DFT results

Compound	Space group	Theory	Result
Tl2AgCrCl6	C2/m	r²SCAN+U+rVV10	closest Cr–Cl contact distance 2.36 Å; closest Ag–Cl contact distance 2.62 Å; closest Tl–Cl contact distance 3.21 Å
CsPbMgCl6	P312	r²SCAN+rVV10	closest Mg–Cl contact distance 2.51 Å; closest Pb–Cl contact distance 2.71 Å; closest Cs–Cl contact distance 3.43 Å
cubic plutonium sesquicarbide	I-43d, cubic	DFT (r2SCAN)	dNN(C–C) 1.35 Å; closest Pu–C contact distance 2.54 Å
orthorhombic silver sulfide bromide	Cmcm, orthorhombic	DFT (r2SCAN)	closest Ag–S contact distance 2.48 Å; closest Ag–Br contact distance 2.84 Å
tetragonal La3Cu2S6	I4/mmm, tetragonal	DFT (r2SCAN)	closest Cu–S contact distance 2.31 Å; closest La–S contact distance 2.82 Å
orthorhombic Ca3Rh2Ga3	Pnma, orthorhombic	DFT (r2SCAN)	closest Rh–Ga contact distance 2.46 Å; closest Ca–Ga contact distance 2.96 Å; closest Ca–Rh contact distance 3.06 Å
tetragonal FeIr2	I41/amd, tetragonal	DFT (r2SCAN)	closest Fe–Ir contact distance 2.64 Å
orthorhombic AgPb2NpS5	Cmc21, orthorhombic	r²SCAN+rVV10	closest Ag–S contact distance 2.46 Å; closest Np–S contact distance 2.55 Å; closest Pb–S contact distance 2.78 Å